Calculated properties

Formula; Symmetry; System; Theory; Unrelaxed formation energy [eV]; Change of net moment [μB]
Ba3Sc2Cr2As2O5; I4/mmm; neutral As vacancy, As-rich; r²SCAN; 3.10; 0.0